First-principles data

r²SCAN predicts that BaCaV2O7 [Pnma] has an average phonon frequency of the Ba atoms of 85 cm-1, an average phonon frequency of the Ca atoms of 217 cm-1, an average phonon frequency of the V atoms of 413 cm-1 and an average phonon frequency of the O atoms of 421 cm-1.

r²SCAN predicts that orthorhombic lutetium scandium oxide LuScO₃ [Pnma] has a formation energy per atom of -3.82 eV/atom.

r²SCAN+rVV10 predicts that triclinic Br2 Nb1 S2 [P1̄] has a mean on-site force constant Φii of Nb of 344 N/m, a mean on-site force constant Φii of S of 209 N/m and a mean on-site force constant Φii of Br of 84 N/m.

r²SCAN predicts that AmCl3 [P63/m] has a shortest Am–Cl bond length of 2.89 Å.

HSE06 with spin–orbit coupling predicts that holes in Ca3Al2Si2 [Immm] has a thermopower S with 1e+18 carriers/cm³ at 300 K of 0 μV/K, a thermopower S with 1e+19 carriers/cm³ at 300 K of 0 μV/K and a thermopower S with 1e+20 carriers/cm³ at 300 K of 0 μV/K.

r²SCAN+rVV10 predicts that InPSeS3 [P1] (at 300 K) has a lattice contribution to the thermal conductivity of 3.0 W/m-K, a monoisotopic lattice thermal conductivity of 3.1 W/m-K, a lattice thermal conductivity at a grain size of 100 nm of 1.9 W/m-K, a phonon thermal diffusivity Dph of 2.1 mm²/s, an isochoric volumetric heat capacity of 1.45 MJ/(m³ K) and an anharmonic linewidth/frequency (heat-capacity-weighted, %) of 1.3.

r²SCAN+rVV10 gives hexagonal ordered In₀.₂₅Ga₀.₇₅Te [P6₃mc] a zz component of the In electric-field-gradient tensor in its principal axis system of -13.7 ×10²¹ V/m², an asymmetry parameter η of the In EFG tensor of 0.00, a magnitude of the In quadrupole coupling constant of 255 MHz and a highest zero-field quadrupole resonance frequency of the In nuclei of 42.5 MHz.

r²SCAN gives EuPO4 [P21/c] a magnetization M of 1.00 μ_B/atom.

PBEsol+D3(BJ) predicts that zinc-blende CdTe ([001] axis strained uniaxially by +2%) has an elastic strain energy of 0.757 meV/atom and an applied uniaxial stress (σ > 0 for tension) of 0.470 GPa.

MS2 predicts that BaCrO4 [Pnma] (remark: from a calculation that gave no moduli) has a single-crystal elastic constant C11 of 88.2 GPa, a single-crystal elastic constant C12 of 44.2 GPa, a single-crystal elastic constant C13 of 39.0 GPa, a single-crystal elastic constant C33 of 102 GPa, a single-crystal elastic constant C44 of -0.9 GPa and a single-crystal elastic constant C66 of 15.3 GPa.

r²SCAN predicts that hexagonal Al1 Ge1 N2 Sc4 [P6̄m2] has a plasma frequency of 3.92 eV, an RMS Fermi velocity of 4.68 ×10⁵ m/s, a product of electrical resistivity ρ and carrier mean free path λ of 15.8 ×10⁻¹⁶ Ω m², a smallest principal plasma frequency of 1.30 eV, a largest intraband plasma frequency of 4.72 eV and an electrical resistivity times electron mean free path (ρ·λ) for transport along the best axis of 11.2 ×10⁻¹⁶ Ω m².

G0W0 from r²SCAN predicts that monoclinic ordered NiGe₀.₂₅Si₀.₇₅ [P2₁/m] has a τe at 2 eV (G₀W₀) of 8.8 fs, an inelastic mean free path of electrons at 2 eV from one-shot GW of 6.1 nm, an inelastic mean free path of electrons at 5 eV from one-shot GW of 1.8 nm, a τh at 2 eV (G₀W₀) of 10.9 fs and a G0W0 hole inelastic mean free path at 2 eV of 1.3 nm.